wurtzite BeS (P63mc) | DFT (PBE) | unit cell volume (Z = 2) 58.05 Å³
Zr6ScGa2O3 (C2/m) | HISS | unit-cell volume (Z = 2) 400.9 Å³
Li2PdSb (F-43m) | r2SCAN meta-GGA | volume of the unit cell (16 atoms) 255.2 Å³
Al3P2As (P3m1) | PW91 | volume of the conventional unit cell (6 atoms) 130.1 Å³